Cu4Au3Zn [Immm] was studied in r²SCAN, where its mean atomic volume equals 14.1 A^3/atom.

Within r2SCAN+rVV10, C6H4Cu2N4S2 [P21/c] is found to have a mean atomic volume of 12.8 A^3/atom.